First-principles data

kagome metal Bi5CsTi3; DFT (r2SCAN); total magnetic moment 0.00 μB per formula unit
Cu3La (No. 63); DFT (r2SCAN); net magnetic moment 0.00 μB/formula unit
Ag3LuS6Sb2 (No. 146); r2SCAN+rVV10; magnetic moment 0.00 μB/formula unit
double perovskite CuLa2O6Rh; DFT (r2SCAN); total magnetic moment per formula unit 2.0 μB
CrMnSe4 (C2/m); hybrid DFT (HSE06); magnetic moment 5.31 μB/formula unit
Cu3O4Sr (No. 123); DFT (r2SCAN); net magnetic moment 0.00 μB per formula unit
BLiO24Si11 (No. 1); DFT (PBEsol); magnetic moment 0.00 μB per formula unit
Ag2MgSiTe4 (No. 62); DFT (r2SCAN); total magnetic moment 0.00 μB/formula unit
Cr2CuO8Pa (No. 119); r2SCAN+U; magnetic moment 0.00 μB/formula unit
Cr5RbS8 (No. 12); DFT (r2SCAN) (remark: other calculations of this phase find no net moment); total spin moment 15.00 μB/formula unit
PdSnTh (No. 216); DFT (r2SCAN); net magnetic moment 0.00 μB per formula unit
B4C31Si28 (No. 215); DFT (r2SCAN); total magnetic moment 0.00 μB/formula unit
ilmenite FeO3Ti; DFT (r2SCAN); net magnetic moment 4.0 μB/formula unit
Se2Si (No. 122); HSE06+D3; total spin moment 0.00 μB/formula unit
BaP10 (No. 36); DFT (r2SCAN); total spin moment 0.00 μB/formula unit
Ga4In2Mg5O24P4 (No. 12); DFT (r2SCAN); total spin moment per formula unit 0.00 μB
LuPaIr2 (Amm2); DFT (PBE); net magnetic moment 0.00 μB/formula unit
MnSbZn (No. 11); DFT (r2SCAN); total magnetic moment 0.00 μB per formula unit
NaCaBN2 (I-4m2); DFT (r2SCAN); magnetic moment 0.00 μB per formula unit
LiNi2P2 (I4/mmm); DFT (r2SCAN); magnetic moment 0.00 μB/formula unit
Ge4LiSe (No. 164); r2SCAN+rVV10; magnetic moment 0.00 μB/formula unit
Mg2O7Si2Sr (No. 63); DFT (r2SCAN); magnetic moment 0.00 μB/formula unit
Mn2MoP (No. 63); DFT (r2SCAN); total magnetic moment per formula unit 0.00 μB
CoZnVO4 (P4122); DFT (r2SCAN); magnetic moment 0.00 μB/formula unit
TlPbSeBr (P4/mmm); optB86b-vdW; magnetic moment 0.00 μB per formula unit
CNaS2Zr2 (No. 164); DFT (r2SCAN); net moment 0.00 μB/formula unit
Cr(OH)F2·H2O (No. 36); r2SCAN+U+rVV10; magnetic moment per formula unit 0.00 μB
SnTe (No. 63); r2SCAN+rVV10; magnetic moment per formula unit 0.00 μB
C2HoNi (No. 38); DFT (r2SCAN) (remark: 4f moments left out); net magnetic moment 0.00 μB per formula unit
Pd3ThSe4 (Pm-3n); DFT (r2SCAN); total spin moment 0.00 μB per formula unit
FeCoB (Amm2); DFT (PBE) (remark: another spin order may be lower); total magnetic moment 2.90 μB per formula unit
Lu2AgHg (Fm-3m); DFT (PBEsol); magnetic moment 0.00 μB per formula unit